YNi3Cu2 (P6/mmm)
functional: r²SCAN
width of the hyperbolic frequency range: 0.00 eV
mean ε2 over 800–2500 nm (interband only, no Drude term): 51

YNiZn11 (No. 12)
functional: r²SCAN
width of the hyperbolic frequency range: 0.00 eV
mean ε2 over 800–2500 nm (interband only, no Drude term): 45